Computed values

We ran r²SCAN with HSE06 band edges on H in an interstitial position in scheelite-type CaZnF4 (at the chemical potential limit most favorable to the defect) and found that its formation energy (charge +1, Fermi level at VBM) is -3.34 eV and its formation energy (charge -1, Fermi level at VBM) is 7.46 eV.
When Se-site F in HgCd3Se4 (space group P-43m) (at the chemical potential limit most favorable to the defect) is calculated with r²SCAN+rVV10 with HSE06 band edges, the formation energy (charge +1, Fermi level at VBM) is 0.24 eV, the formation energy (charge 0, Fermi level at VBM) is 1.30 eV and the formation energy (charge -1, Fermi level at VBM) is 2.65 eV.
We ran r²SCAN+rVV10 with HSE06 band edges on a Se antisite on the S site in Ba4SeS3 (space group Cmmm) (Wyckoff 4e, fractional coordinates (0.25, 0.25, 0), defect formation energy minimized over allowed chemical potentials) and found that its formation energy (charge +2, Fermi level at VBM) is 0.77 eV, its formation energy (charge +1, Fermi level at VBM) is -0.04 eV and its formation energy (charge 0, Fermi level at VBM) is 0.19 eV.
When Ga-site Mg in Ag2Ga2Te3Se (space group C2) (at the chemical potential limit most favorable to the defect) is calculated with r²SCAN+rVV10 with HSE06 band edges, the formation energy (charge 0, Fermi level at VBM) is 1.22 eV and the formation energy (charge -1, Fermi level at VBM) is 1.25 eV.
We ran r²SCAN+rVV10 with HSE06 band edges on In-site Fe in In7AlP8 (space group F-43m) (4a site at x = 0, y = 0, z = 0, growth conditions giving the lowest defect formation energy) and found that its formation energy (charge +2, Fermi level at VBM) is 1.75 eV, its formation energy (charge +1, Fermi level at VBM) is 1.51 eV, its formation energy (charge 0, Fermi level at VBM) is 1.46 eV, its formation energy (charge -1, Fermi level at VBM) is 2.52 eV and its formation energy (charge -2, Fermi level at VBM) is 4.45 eV.
We ran r²SCAN+rVV10 with HSE06 band edges on Sn-site Li in α-tin monosulfide (at the chemical potential limit most favorable to the defect) and found that its formation energy (charge 0, Fermi level at VBM) is 0.99 eV and its formation energy (charge -1, Fermi level at VBM) is 0.99 eV.
When S-site F in Sc4SeS5 (space group C2/m) (4i site at (0.34, 0, 0.67), under the growth conditions most favorable for the defect) is calculated with r²SCAN with HSE06 band edges (remark: Its formation energy is below zero at every Fermi level, so either the crystal takes up this defect in bulk, or a competing phase that would limit it isn't listed), the formation energy (charge +1, Fermi level at VBM) is -1.34 eV and the formation energy (charge 0, Fermi level at VBM) is -0.37 eV.
When a Te vacancy defect in stannite-type Cu2HgSiTe4 (at the chemical potential limit most favorable to the defect) is calculated with r²SCAN+rVV10 with HSE06 band edges, the formation energy (charge -2, Fermi level at VBM) is 3.21 eV.
When interstitial Sr in Ba2SrSeO6 (space group Fm-3m) (at the chemical potential limit most favorable to the defect) is calculated with r²SCAN with HSE06 band edges (remark: further charges may be stable), the formation energy (charge 0, Fermi level at VBM) is 8.13 eV.
When a vanadium antisite on the Cu site in sulvanite-type copper vanadium selenide (at the chemical potential limit most favorable to the defect) is calculated with r²SCAN with HSE06 band edges (remark: further charges may be stable), the formation energy (charge +2, Fermi level at VBM) is 0.95 eV, the formation energy (charge +1, Fermi level at VBM) is 0.52 eV, the formation energy (charge 0, Fermi level at VBM) is 1.22 eV and the formation energy (charge -1, Fermi level at VBM) is 2.62 eV.
When N on O's site in La2SiO5 (space group C2/c) (site 8f at 0.2 0.44 0.43, in the growth that favours it most) is calculated with r²SCAN with HSE06 band edges, the formation energy (charge 0, Fermi level at VBM) is 2.28 eV and the formation energy (charge -1, Fermi level at VBM) is 4.46 eV.
When interstitial Si in SrMgSi (space group Pnma) (at the chemical potential limit most favorable to the defect) is calculated with r²SCAN with HSE06 band edges (remark: further charges may be stable), the formation energy (charge +2, Fermi level at VBM) is 2.25 eV, the formation energy (charge +1, Fermi level at VBM) is 2.49 eV and the formation energy (charge 0, Fermi level at VBM) is 2.46 eV.
We ran r²SCAN with HSE06 band edges on H in an interstitial position in SrWON2 (space group P1) (at the chemical potential limit most favorable to the defect) and found that its formation energy (charge +1, Fermi level at VBM) is -0.15 eV, its formation energy (charge 0, Fermi level at VBM) is 1.25 eV and its formation energy (charge -1, Fermi level at VBM) is 3.00 eV.
When an Ag vacancy defect in AgHg2GaS4 (space group I-42m) (at the chemical potential limit most favorable to the defect) is calculated with r²SCAN with HSE06 band edges (remark: further charges may be stable), the formation energy (charge +1, Fermi level at VBM) is 0.60 eV and the formation energy (charge -1, Fermi level at VBM) is 1.07 eV.
When Ag-site Sr in Ag2BeSiS4 (space group I-4) (Wyckoff position 2c at (0, 0.5, 0.25), growth conditions giving the defect its lowest formation energy) is calculated with r²SCAN with HSE06 band edges, the formation energy (charge +1, Fermi level at VBM) is 0.11 eV and the formation energy (charge -1, Fermi level at VBM) is 6.03 eV.
We ran r²SCAN with HSE06 band edges on an O vacancy defect in Rb2Cd(SeO3)2 (space group R-3m) (at the chemical potential limit most favorable to the defect) and found that its formation energy (charge +2, Fermi level at VBM) is -1.75 eV, its formation energy (charge +1, Fermi level at VBM) is -0.85 eV, its formation energy (charge 0, Fermi level at VBM) is 1.43 eV, its formation energy (charge -1, Fermi level at VBM) is 6.09 eV and its formation energy (charge -2, Fermi level at VBM) is 10.78 eV.
When a S vacancy defect in stannite-type copper magnesium tin sulfide (at the chemical potential limit most favorable to the defect) is calculated with r²SCAN with HSE06 band edges (remark: further charges may be stable), the formation energy (charge 0, Fermi level at VBM) is 1.22 eV.
When Cd-site Li in CdZnTe2 (space group Cm) (2a site at x = 0.24, y = 0, z = 0.74, growth conditions giving the lowest defect formation energy) is calculated with r²SCAN+rVV10 with HSE06 band edges, the formation energy (charge +1, Fermi level at VBM) is 1.30 eV, the formation energy (charge 0, Fermi level at VBM) is 0.82 eV and the formation energy (charge -1, Fermi level at VBM) is 0.86 eV.
We ran r²SCAN+rVV10 with HSE06 band edges on H in an interstitial position in KCu2NbSe4 (space group Ama2) (at the chemical potential limit most favorable to the defect) and found that its formation energy (charge +1, Fermi level at VBM) is 0.81 eV, its formation energy (charge 0, Fermi level at VBM) is 2.16 eV and its formation energy (charge -1, Fermi level at VBM) is 3.17 eV.
When a Be vacancy defect in Hg4BeSe5 (space group I-4) (at the chemical potential limit most favorable to the defect) is calculated with r²SCAN+rVV10 with HSE06 band edges (remark: further charges may be stable), the formation energy (charge +4, Fermi level at VBM) is 1.09 eV, the formation energy (charge +3, Fermi level at VBM) is 1.06 eV, the formation energy (charge +2, Fermi level at VBM) is 0.85 eV, the formation energy (charge 0, Fermi level at VBM) is 1.10 eV and the formation energy (charge -2, Fermi level at VBM) is 1.76 eV.
When Cl on O's site in Li2(OH)I (space group Pnma) (in the growth that favours it most) is calculated with r²SCAN with HSE06 band edges, the formation energy (charge +1, Fermi level at VBM) is 0.33 eV, the formation energy (charge 0, Fermi level at VBM) is 3.42 eV and the formation energy (charge -1, Fermi level at VBM) is 6.13 eV.
When an O vacancy defect in BiGaO3 (space group Pcca) (Wyckoff position 4c at (0, 0.36, 0.25), growth conditions giving the defect its lowest formation energy) is calculated with r²SCAN with HSE06 band edges (remark: further charges may be stable; The perfect crystal gains by a distortion that a defect or a carrier set off in another calculation, so it is probably unstable at 0 K, and these numbers are for the undistorted form), the formation energy (charge +2, Fermi level at VBM) is -3.37 eV and the formation energy (charge 0, Fermi level at VBM) is 2.27 eV.
We ran r²SCAN with HSE06 band edges on O-site F in diopside (calcium magnesium metasilicate) (Wyckoff site 8f, x = 0.14, y = 0.25, z = 0.68, optimal growth conditions for forming this defect) and found that its formation energy (charge +1, Fermi level at VBM) is -3.18 eV, its formation energy (charge 0, Fermi level at VBM) is 3.03 eV and its formation energy (charge -1, Fermi level at VBM) is 8.14 eV.
We ran r²SCAN with HSE06 band edges on Ti-site Nd in TiGeO4 (space group Cmmm) (at the chemical potential limit most favorable to the defect) and found that its formation energy (charge +1, Fermi level at VBM) is 4.41 eV and its formation energy (charge -1, Fermi level at VBM) is 5.48 eV.
When interstitial Sn in CaSnO3 (space group Pnma) (in the growth that favours it most) is calculated with r²SCAN with HSE06 band edges (remark: further charges may be stable), the formation energy (charge +4, Fermi level at VBM) is -4.66 eV, the formation energy (charge +2, Fermi level at VBM) is 0.01 eV, the formation energy (charge +1, Fermi level at VBM) is 4.10 eV and the formation energy (charge 0, Fermi level at VBM) is 8.27 eV.
When a N vacancy defect in Ba3P6O6N8 (space group P-3) (Wyckoff 6g, x = 0.02, y = 0.33, z = 0.4, equilibrium with the decomposition phases) is calculated with r²SCAN with HSE06 band edges (remark: further charges may be stable), the formation energy (charge +1, Fermi level at VBM) is -0.52 eV, the formation energy (charge 0, Fermi level at VBM) is 2.38 eV, the formation energy (charge -1, Fermi level at VBM) is 5.44 eV, the formation energy (charge -2, Fermi level at VBM) is 9.86 eV and the formation energy (charge -3, Fermi level at VBM) is 14.94 eV.
When Si-site As in tricadmium silicate (space group P4/nmm) (at the chemical potential limit most favorable to the defect) is calculated with r²SCAN with HSE06 band edges, the formation energy (charge +1, Fermi level at VBM) is -2.02 eV.
When O-site S in monoclinic zirconia (Wyckoff 4e, fractional coordinates (0.43, 0.17, 0.66), defect formation energy minimized over allowed chemical potentials) is calculated with r²SCAN with HSE06 band edges (remark: further charges may be stable), the formation energy (charge -2, Fermi level at VBM) is 12.36 eV.
When P-site C in MgCuP (space group Pnma) (at the chemical potential limit most favorable to the defect) is calculated with r²SCAN with HSE06 band edges, the formation energy (charge 0, Fermi level at VBM) is 3.15 eV and the formation energy (charge -1, Fermi level at VBM) is 3.17 eV.
When a S vacancy defect in LaAg3P2S8 (space group C2/c) (Wyckoff site 8f, x = 0.13, y = 0.05, z = 0.02, optimal growth conditions for forming this defect) is calculated with r²SCAN with HSE06 band edges (remark: further charges may be stable), the formation energy (charge +2, Fermi level at VBM) is 0.14 eV, the formation energy (charge +1, Fermi level at VBM) is 0.47 eV and the formation energy (charge 0, Fermi level at VBM) is 0.82 eV.
We ran r²SCAN+rVV10 with HSE06 band edges on H in an interstitial position in Hg2GeO4 (space group Fddd) (in equilibrium with the host's decomposition products) and found that its formation energy (charge +1, Fermi level at VBM) is -1.10 eV and its formation energy (charge 0, Fermi level at VBM) is 1.14 eV.
When a Te vacancy defect in Zn2TeSe (space group P-4m2) (at the chemical potential limit most favorable to the defect) is calculated with r²SCAN+rVV10 with HSE06 band edges, the formation energy (charge +2, Fermi level at VBM) is 0.45 eV, the formation energy (charge +1, Fermi level at VBM) is 1.66 eV, the formation energy (charge 0, Fermi level at VBM) is 2.03 eV, the formation energy (charge -1, Fermi level at VBM) is 3.73 eV and the formation energy (charge -2, Fermi level at VBM) is 5.04 eV.